Calculated properties

Task: estimate the r2SCAN meta-GGA result for Mo2Fe21C6 [Fm-3m].
Answer: cell volume 1160 Å³ and number of formula units Z 4

Q: What does PET-OMAD-S (machine-learned potential) give for orthorhombic MgHf2In3 [Cmmm]?
A: The cell volume V is 250.9 Å³, the number of atoms in the cell is 12 and the volume per atom is 20.90 Å³.

Task: estimate the DFT (PBE) result for orthorhombic SiB4N5 [Imm2].
Answer: unit cell volume (40 atoms) 544.0 Å³

Q: What does r2SCAN meta-GGA give for NiCuAg3 [Pbcm]?
A: The unit-cell volume (Z = 16) is 1184 Å³.

Q: What does DFT (PBEsol) give for orthorhombic BaMoO4 (barium molybdate(VI)) [Cmcm]?
A: The volume of the unit cell is 448.5 Å³ and the number of formula units Z is 4.

Task: estimate the r2SCAN meta-GGA result for Heusler Co2HfAl.
Answer: cell volume 219.2 Å³, number of atoms in the cell 16 and volume per atom 13.70 Å³

Q: What does r2SCAN meta-GGA give for monoclinic NaAuHfO3 [C2/m]?
A: The unit-cell volume is 997.9 Å³ and the number of formula units Z is 12.

Task: estimate the r2SCAN meta-GGA result for Sr2VO4F [C2/c].
Answer: cell volume (Z = 8) 1052 Å³

Q: What does PET-OMat-S (machine-learned potential) give for orthorhombic Cd5ZnS4Se2 [Pmm2]?
A: The unit cell volume (12 atoms) is 315.2 Å³.

Q: What does DFT (PBEsol) give for rock salt tin monoarsenide [Fm-3m]?
A: The unit-cell volume is 186.7 Å³ and the number of atoms in the cell is 8.

Task: estimate the vdW-DF3-opt2 result for hexagonal Cs2NaS [P63/mmc].
Answer: cell volume V 376.3 Å³ and number of formula units Z 2

Task: estimate the rVV10 result for InAlS2 [Cm].
Answer: unit cell volume 401.6 Å³ and number of atoms in the cell 16